At the r2SCAN+rVV10 level, orthorhombic LiSi2N3 (space group Cmc21) shows a net magnetic moment of 0.00 μB/formula unit.
At the r²SCAN level, tetragonal Ti6V4Fe19Si11 (space group P-4) (remark: the magnetic order is undecided) shows a total spin moment of 0.76 μB per formula unit.
According to r²SCAN, hexagonal Rh6Sn5B2 (space group P-62m) has a total spin moment of 0.00 μB/formula unit.
According to r²SCAN, tetragonal CoCuIn2 (space group P4/mmm) (remark: not the ground state) has a magnetic moment of 0.78 μB per formula unit.
According to r²SCAN, tetragonal Zr5Fe2Bi (space group I4/mcm) has a magnetic moment of 0.00 μB per formula unit.
At the r²SCAN level, tetragonal Ba9Sr2Si4O19 (space group I4mm) shows a net magnetic moment of 0.00 μB per formula unit.
According to r²SCAN, hexagonal ScTiSi (space group P-62m) has a M_tot of 1.07 μB per formula unit.
According to r2SCAN+rVV10, AsI3 (space group Pnma) has a magnetic moment of 0.00 μB/formula unit.